Computed values

* CaPaWO₆ (P-31c): r²SCAN distance between the nearest tungsten and oxygen atoms 1.97 Å, distance between the nearest protactinium and oxygen atoms 2.19 Å, distance between the nearest calcium and oxygen atoms 2.41 Å
* AlNbO₄ (Cmmm), -3% strain applied along the [100] axis: LDA atomic volume 9.8 Å³/atom
* Mg₂ZnMoO₆ (R3): r²SCAN static dielectric constant κ 15.2
* TbFeGe₂ (P2₁/m): r²SCAN elastic constant C46 -0.5 GPa